Computed values

According to r2SCAN with HSE06 band edges, a native lithium interstitial (Li(i)) in orthorhombic Li2MgBr4 (Cmmm) (under the most favorable growth conditions for the defect) (remark: further charges may be stable) has a formation energy ΔE_f with the Fermi level at the center of the bandgap of -0.66 eV.
At the r2SCAN+rVV10 with HSE06 band edges level, P-3m1 TiSe2(0001) on Fm-3m BaTe(100) (remark: this method failed a lab check: a barrier's change between two metals on one substrate) shows an electron Schottky barrier of 1.92 eV and a hole Schottky barrier of 0.125 eV.
According to r2SCAN+rVV10 with HSE06 band edges, phosphorus on the selenium site (PSe) in orthorhombic GeAsSe (Pnna) (under the most favorable growth conditions for the defect) has a formation energy E_f of the defect with charge +1 for a Fermi level at the top of the valence band of 0.48 eV, a formation energy E_f of the defect with charge 0 for a Fermi level at the top of the valence band of 1.06 eV and a formation energy E_f of the defect with charge -1 for a Fermi level at the top of the valence band of 2.12 eV.
According to PET-OMat-S (machine-learned potential), silicon on the arsenic site (SiAs) (3-fold site) in rhombohedral As4Se3 (R-3m) (on 1 of 28 sublattice sites) (remark: doubtful: it includes the strain energy of another functional's geometry) has a substitution energy of 0.54 eV.
According to HSEsol, cubic BaTiF6 (Fm-3m) has a polycrystalline Poisson's ratio ν (Hill average) of 0.344.
At the OFR2 level, tetragonal Zn3SnSeTe3 (P4/mmm) shows a DOS within ~0.2 eV of E_F of 0.219 states/eV per atom.
According to r²SCAN, Ca3Ga4O9 (Cmm2) has an average second-order on-site IFC of Ca atoms of 123 N/m, an average second-order on-site IFC of Ga atoms of 384 N/m and an average second-order on-site IFC of O atoms of 224 N/m.
According to AM05, orthorhombic Y2HfIn2 (Immm) has a DOS within ~0.2 eV of E_F of 1.124 states/eV per atom.
According to r²SCAN, monoclinic Ca2Bi2O5 (P21/c) has a bulk modulus under hydrostatic loading of 47.4 GPa.
According to r2SCAN+rVV10, mercury on the zinc site (HgZn) (8-fold site) in tetragonal Sc5CoZn4 (P4/mmm) (on 1 of 16 sublattice sites) (remark: doubtful) has a net magnetic moment of the simulation cell (spin only) of 2.098 μB.
According to r²SCAN, ScAg2Zn10 (Fmmm) has an interband imaginary permittivity ε″ at 3 eV of 19 and an interband imaginary permittivity ε″ at 5 eV of 3.8.
At the r2SCAN+U level, monoclinic Ca2CoNb2O8 (C2/c) shows an electron DOS effective mass of 6.2 mₑ, a N_c at room temperature of 3.9e+20 cm⁻³, an energy distance to the next-lowest conduction band with the same spin orientation of 0.00 eV, an energy offset to the CBM of the other spin channel of 0.24 eV, a hole mass of 6.5 mₑ and a hole DOS effective mass of 4.3 mₑ.
At the r²SCAN level, monoclinic CaBeB2O5 (P21/c) shows a compression modulus of 70 GPa.
At the r2SCAN, against HSE06's band edges level, interstitial N in Cu2HgGeSe2S2 (C2) shows a donor depth below E_c of 0.37 eV and a trap depth of the deepest defect level, relative to the nearest band edge of 0.37 eV.
According to r²SCAN, Sc2OsRh (Fm-3m) has an unscreened intraband plasma energy of 6.78 eV, a first (lowest) plasmon energy of 11.48 eV, a plasmonic FOM (−Re ε/Im ε) at 633 nm of 0.52, a solar absorptivity of the opaque material of 41 %, a light transmittance τ_v of a 10 nm layer of 44 % and an average interband contribution to Im(ε) in the 800–2500 nm range of 14.
According to r²SCAN, GaAsSSe3 (P1) has a formation energy per atom of -0.30 eV atom⁻¹.
According to r²SCAN, Ba2PrSbO6 (R-3) has a ρ of 6.57 g/cc. In experiments on Ba2PrSbO6 (Fm-3m), the density is 6.676 g/cm³.
At the r²SCAN level, V2Mn2Ga (I4mm) shows a volume-normalised absorption cross-section of a small spherical particle in water over 400–700 nm of 9.9 μm²/μm³ and a volume-normalised absorption cross-section of a small spherical particle in water over 700–1350 nm of 3.7 μm²/μm³.
At the r²SCAN level, Mg3Pd3In (R-3m) shows a plasma energy ħω_p of 5.54 eV, an RMS Fermi velocity of 7.17 ×10⁵ m/s, a ρλ of 13.5 ×10⁻¹⁶ Ω m², a lowest plasma frequency ω_p of 5.49 eV, a largest intraband plasma frequency of 5.63 eV and a product of resistivity and electron mean free path along the most favourable axis of 13.1 ×10⁻¹⁶ Ω m².
According to PBEsol+D3, rhombohedral B2PSb (R3m) (under biaxial strain of +4.5% in the (11-20) plane, other dimensions fixed) has a strain energy per atom of 56.98 meV per atom and a mean in-plane normal stress in the tension-positive convention of 12.36 GPa.
At the DD-r2SCANH with spin-orbit coupling level, trigonal LiAsTeO6 (P-31c) shows a DD-r²SCANH direct–fundamental gap difference E_g,dir − E_g of 0.22 eV.
According to GGA-PBEsol, rhombohedral MnGeO3 (R32) (remark: not the ground state) has a transverse sound velocity v_t of the polycrystalline aggregate of 3.377 km/s and a Debye temperature derived from elastic moduli of 518.9 K. In experiments on MnGeO3 (ilmenite structure, R-3), the transverse speed of sound is 3.61 km/s (polycrystal). In experiments on MnGeO3 (orthopyroxene (enstatite type), Pbca), the Debye temperature is 230 K (calorimetric, from heat capacity between 15.6 and 29 K).
According to r2SCAN+rVV10, P63/mmc CuScO2(10-10) on I-42d CuPN2(110) has a separation work of 1.63 J/m^2, a minimum atom–atom distance between film and substrate of 1.61 Å and an interfacial dipole of -0.94 eV.
According to r2SCAN+SOC, monoclinic PtP2S6 (C2) (remark: The undoped crystal's own electrons and holes change the coefficient by 10 μV/K or more up to 10¹⁸ per cm³ at 900 K, and the second set's often at heavier doping and lower temperature too. Those values hang on the gap, and on giving electrons and holes the same relaxation time. r2SCAN usually makes a gap too narrow. HSE06 gives these bands a gap of 1.85 eV) has a S_undoped(600 K) of -256 uV/K and a S_undoped(900 K) of -212 uV/K.